Computed values

1. Ca1 Ir5 Si3 [P4/mmm]: r2SCAN meta-GGA magnetic moment 0.00 μB per formula unit